| compound | symmetry | method | remark | result |
|---|---|---|---|---|
| HfCr3Al2C2 | P3m1 | r2SCAN+rVV10 | - | unit cell volume (Z = 1) 97.05 Å³ |
| Ba2SH2 | I4/mmm | hybrid DFT (HSE06) | - | unit cell volume 227.9 Å³; number of formula units Z 2 |
| Ni2AuSn | P4/mmm | PET-OMat-S (machine-learned potential) | - | unit cell volume (4 atoms) 59.37 Å³ |
| La6Co2Pd | P-31c | DFT-PBEsol | - | unit cell volume (18 atoms) 539.4 Å³ |
| YRhAu2 | I-4m2 | DFT (r2SCAN) | - | unit cell volume 146.7 Å³; number of formula units Z 2; volume per atom 18.34 Å³ |
| In7NP3As3 | R3m | HISS | - | unit cell volume (hexagonal axes) 1039 Å³; number of formula units Z 3 |
| GaAlPAs | P3m1 | PET-OMat-S (machine-learned potential) | - | unit cell volume 88.86 Å³; number of formula units Z 1 |
| VBr2Cl | Fddd | r2SCAN+U+rVV10 | - | unit cell volume 1684 Å³; number of formula units Z 16; volume per atom 26.31 Å³ |
| Ge5STe4 | Cm | DFT-PBE | - | unit cell volume 531.3 Å³; number of formula units Z 2 |
| MgIn2N2 | P63/mmc | DFT (r2SCAN) | - | unit cell volume (10 atoms) 145.1 Å³ |
| SnGeO4 | I41md | DFT-PBEsol | - | unit cell volume (24 atoms) 260.1 Å³ |
| SrAl2Si2 | P-3m1 | DFT-PBEsol | - | unit cell volume (5 atoms) 110.8 Å³ |
| In3AlSb4 | Pm | r2SCAN+SOC | - | unit cell volume 268.9 Å³; number of formula units Z 1; volume per atom 33.61 Å³ |
| Nb4AlC3 | P63/mmc | MS2 | - | unit cell volume (Z = 2) 205.8 Å³ |
| BaUTe6 | P21/c | r2SCAN+rVV10 | - | unit cell volume (32 atoms) 1100 Å³; volume per atom 34.36 Å³ |
| Fe2TeSeS2 | Pm | rMS-RPBEl | - | unit cell volume 98.20 Å³; number of atoms in the cell 6 |
| Pt3Fe3Co2 | P-4m2 | DFT-PBEsol | - | unit cell volume 101.7 Å³; number of atoms in the cell 8; volume per atom 12.71 Å³ |
| Ba2ZrMnO6 | Fm-3m | hybrid DFT (HSE06) | not the ground state | unit cell volume (40 atoms) 520.8 Å³ |
| Ti6Ge | P63/m | DFT (r2SCAN) | - | unit cell volume 231.8 Å³; number of atoms in the cell 14 |
| rhombohedral Bi | R-3m | PET-OMAD-S (machine-learned potential) | - | unit cell volume (hexagonal axes, 6 atoms) 206.5 Å³ |
| ZnHfO3 | Amm2 | DFT-PBEsol | - | unit cell volume 167.6 Å³; number of formula units Z 2 |
| Zn47Cr15Sn2N64 | Cm | DFT (r2SCAN) | - | unit cell volume 2926 Å³; number of formula units Z 2; volume per atom 11.43 Å³ |
| Cs2PbO3 | Cmc21 | r2SCAN+rVV10+SOC | doubtful | unit cell volume (Z = 4) 528.6 Å³ |
| Ta2IrAl3 | P63/mmc | DFT (r2SCAN) | - | unit cell volume 183.1 Å³; number of formula units Z 2 |
| BaCuBe2F8 | C2/m | r2SCAN+U | - | unit cell volume 319.2 Å³; number of atoms in the cell 24; volume per atom 13.30 Å³ |
| RbIrSe2 | R3m | TM | - | unit cell volume (hexagonal axes) 285.7 Å³; number of formula units Z 3 |
| Li5CuS3 | Imm2 | DFT (r2SCAN) | - | unit cell volume (18 atoms) 268.2 Å³ |
| CePd2Si2 | I4/mmm | SevenNet-0 (machine-learned potential) | - | unit cell volume 177.7 Å³; number of formula units Z 2; volume per atom 17.77 Å³ |
| V4InGaC2 | P-6m2 | DFT-PBEsol | - | unit cell volume (8 atoms) 98.26 Å³ |
| In3Ga2As5 | R3m | DFT (r2SCAN) | - | unit cell volume (hexagonal axes) 786.1 Å³; number of atoms in the cell 30 |
| MgNiPdAl | I4/mmm | DFT-PBEsol | - | unit cell volume (Z = 4) 221.9 Å³ |
| Eu2Mn12P7 | P-6 | PBE+U | - | unit cell volume (21 atoms) 276.8 Å³ |